compound, space group, case, theory, remark, surface energy [J/m2]
Na₂TaVSe₄ (112̄0), "P6̄m2, no. 187", 5.2 Å film, DFT (r2SCAN), -, 0.67
Tl3LuIn2Se6, C2/m, (10-1) surface, r2SCAN+rVV10, -, 0.40
Ni₄Pd₃Cu (001), "P4mm, no. 99", -, DFT (r2SCAN), -, 1.67
Cu₇In₆ (101̄1), "R3̄m, no. 166", 8.9 Å film, DFT (r2SCAN), -, 0.69
TiBeGa (112̄8), "P6₃/mmc, no. 194", -, DFT (r2SCAN), -, 2.08
Na₂Ir(OH)₆ (001), "P1̄, no. 2", "outermost layer OH, subsurface Na", r2SCAN+rVV10, -, 0.43
C26H26O2N10S14, P-1, (010) surface, r2SCAN+rVV10, -, 0.15
CrSi2, Fddd, "(001) surface, no spin", DFT (r2SCAN), -, 1.81
hexagonal zirconium monophosphide (101̄1), "P6₃/mmc, no. 194", -, DFT (r2SCAN), -, 1.59
Hf₂GeN₄ (311), "Fd3̄m, no. 227", -, DFT (r2SCAN), -, 1.76
RbCaBrI₂ (010), "P2₁/m, no. 11", 6.9 Å film, r2SCAN+SOC, doubtful: it includes the strain energy of another functional's geometry, 0.23
MgAuZn2, F-43m, (310) surface, DFT (r2SCAN), -, 0.80